1. Mn₈Sb₁₆O₃₃ [P1]: r2SCAN+U enthalpy of formation -1.6 eV per atom
2. β-silicon nitride [P6₃/m], substitutional P impurity at the Si site next to a substitutional C impurity at the N site (P_Si–C_N): HSE06 trap level Et − Ev (2+/+) 0.36 eV, trap depth Ec − Et (2+/+) 5.42 eV, trap level Et − Ev (+/0) 1.02 eV, trap depth Ec − Et (+/0) 4.76 eV, trap level Et − Ev (0/2−) 4.81 eV, trap depth Ec − Et (0/2−) 0.96 eV
3. Ti₃SeS₅ [R3]: rVV10 lowest zone-centre optic mode frequency (negative when imaginary) 85.01 1/cm
4. Th₂Ta₂O₉ [C222₁]: r2SCAN calculated Eg 3.9 eV
5. Sr₈In₂Ge [C2/m]: r2SCAN plasma energy 1.47 eV, root-mean-square Fermi velocity 3.09 ×10⁵ m/s, λ × ρ0 73.8 ×10⁻¹⁶ Ω m², lowest plasma frequency ωp 1.32 eV, maximum plasma energy ħω_p 1.66 eV, ρ × λ (best axis) 63.3 ×10⁻¹⁶ Ω m²
6. Hf₃Ti₃Al₂ [Pmm2], 1/1 superlattice: LDA density of states within about 0.4 eV of the Fermi energy 0.998 states/eV per atom
7. Na₃Cd₄F₁₂ [Im3̄]: r2SCAN Cd-4d N(EF) per eV per Cd atom 0.47, F-2p N(EF) per eV per F atom 0.47
8. HfPt₃ contact to Si(001): r2SCAN specific interface energy γi 0.66 J/m^2
9. CoSO4 [Pnma], at 300 K: r2SCAN+U lattice thermal conductivity κL 2.9 W/m-K, phonon thermal conductivity of the isotopically pure crystal 2.9 W/m-K, phonon thermal conductivity for a grain size of 100 nm 2.3 W/m-K, phonon thermal diffusivity 1.2 mm²/s, isochoric heat capacity Cv 2.36 MJ/(m³ K), heat-capacity-weighted anharmonic linewidth (% of frequency) 2.9
10. Sr₂Fe₂OS₂F₂ [I4/mmm]: r2SCAN and HSE06 highest LO frequency of the IR-active modes 544 1/cm
11. KSi2P3 [C2/c], Si vacancy, site 4e at 0 0.06 0.25: r2SCAN with HSE06 band edges (remark: further charges may be stable) trap level Et − Ev (2+/0) 0.34 eV, trap depth Ec − Et (2+/0) 1.34 eV, trap level Et − Ev (0/2−) 1.64 eV, trap depth Ec − Et (0/2−) 0.04 eV
12. Co₃NiAs₁₂ [R3̄]: r2SCAN magnetic moment 0.0 μ_B/atom
13. Nb₄InTe₄Se₄ (001) [F4̄3m], slab thickness = 16.5 Å: r2SCAN surface energy γ 0.2 J/m^2
14. Pd₈Cu₂Ag [C2/m]: r2SCAN per-atom electron population of the occupied Pd(4d) states 9.3, DOS-weighted average of E − EF over occupied Pd 4d states -2.42 eV, per-atom electron population of the occupied Cu(3d) states 9.8, DOS-weighted average of E − EF over occupied Cu 3d states -1.95 eV, per-atom electron population of the occupied Ag(4d) states 9.8, DOS-weighted average of E − EF over occupied Ag 4d states -4.24 eV
15. CaCrF5 [C2/m], Ni substituting for Cr (site 1 of 2), 1 in 4: DD-r2SCANH (remark: doubtful) calculated largest Eg near the Fermi energy 4.747 eV
16. Y₂Sc₄Sn₃O₂ (101) [I4/mmm], slab thickness = 4.3 Å: optB88-vdW (remark: doubtful: it includes the strain energy of another functional's geometry) surface energy γ 1.3 J/m^2
17. VAs (vanadium arsenide) [P6̄m2]: r2SCAN enthalpy of formation -0.5 eV per atom
18. RbNa₂SbBr₆ [R3]: r2SCAN+rVV10 volume per atom 33 Å^3/atom
19. Ti₄Ta₂WMo₂ [P1̄]: r2SCAN abs. cross section per particle volume (small sphere in water, 400–700 nm) 13 μm²/μm³, abs. cross section per particle volume (small sphere in water, 700–1350 nm) 3.9 μm²/μm³
20. Cs₃Y(BO₃)₂ [P3̄m1]: r2SCAN ΔE_hull 9 meV atom⁻¹, cohesion energy 5.58 eV per atom, crystallographic density Dx 4.75 g cm⁻³
21. BaFeSi₄O₁₀ [P2₁2₁2]: r2SCAN+U per-atom electron population of the occupied Ba(5p) states 5.9, Ba 5p-band center vs. VBM (occupied states) -11.79 eV, per-atom electron population of the occupied Fe(3d) states 6.1, Fe 3d-band center vs. VBM (occupied states) -3.25 eV, per-atom electron population of the occupied Si(3p) states 0.9, Si 3p-band center vs. VBM (occupied states) -6.54 eV
22. ML PbI₂ on a VSe₂ electrode: r2SCAN+rVV10 Wad (unrelaxed) 0.204 J/m^2, interlayer spacing at the contact 3.582 Å, work function Φ of the contact 5.235 eV, shift of the vacuum level caused by the 2D overlayer -0.116 eV
23. SrCN₂(011̄2) grown on TiO₂(112) [I4₁/amd]: r2SCAN+rVV10 ideal work of separation (W_sep) 0.75 J/m^2, closest atomic contact across the interface 2.05 Å, interfacial dipole -2.17 eV
24. Li8TaNb7O24 [R3], O vacancy, site 9b at 0.02 0.67 0.22: HSE06 (remark: further charges may be stable) emission linewidth at 300 K for hole capture by the +1 charge state 0.71 eV
25. TiF (titanium monofluoride) [R3̄m], (0001) biaxial strain, ε∥ = +2%, ε⊥ = 0: HSE06+D3(BJ) (remark: doubtful: the average over energy may be far from the value at the Fermi level itself, and can even change the other way) density of states within about 0.2 eV of the Fermi energy 0.151 states/eV per atom, mean magnitude of the group velocity on the Fermi surface 1.263 10⁵ m/s
26. amorphous Al39Si35Ba26 oxide: r2SCAN+rVV10 (remark: a learned potential made the glass; this method failed its lab check; its conductivities tend to be low) κAF(300 K) 0.693 W/m-K, thermal diffusivity a (T = 300 K) 0.375 mm²/s
27. HfZrRh₂Sb₂ [Pm]: r2SCAN per-atom electron population of the occupied Hf(5d) states 2.9, Hf 5d-band center vs. VBM (occupied states) -2.37 eV, per-atom electron population of the occupied Zr(4d) states 3.0, Zr 4d-band center vs. VBM (occupied states) -2.22 eV, per-atom electron population of the occupied Rh(4d) states 8.4, Rh 4d-band center vs. VBM (occupied states) -2.84 eV
28. amorphous In84Sn11Al5 oxide: r2SCAN with HSE06's shift (remark: a learned potential made the glass) real part of the refractive index at 633 nm 2.110
29. Y₂C₃(110) grown on FeCo(110): r2SCAN+rVV10 ideal work of separation (W_sep) 2.66 J/m^2, closest atomic contact across the interface 2.05 Å, work function difference (Y₂C₃ minus FeCo) -1.92 eV
30. ZnMnO₂ [Pna2₁]: r2SCAN+U stiffness matrix element C44 30.0 GPa, stiffness matrix element C55 29.9 GPa, stiffness matrix element C66 31.8 GPa
31. PdAu₂Ga₄ [C2/m]: r2SCAN imaginary dielectric function ε2 (interband only) at 0.5 eV 53, imaginary dielectric function ε2 (interband only) at 0.75 eV 59, imaginary dielectric function ε2 (interband only) at 1 eV 53, imaginary dielectric function ε2 (interband only) at 1.25 eV 39, imaginary dielectric function ε2 (interband only) at 1.5 eV 29, imaginary dielectric function ε2 (interband only) at 2 eV 23
32. CrIr₃ [P6₃/mmc], neutral antisite Ir on the Cr sublattice (Ir_Cr), calculated in a cell of 24 atoms: r2SCAN mean radial shift ⟨Δr⟩ of the defect's first neighbours (negative if inward) 0.011 Å, largest host-atom relaxation distance 0.029 Å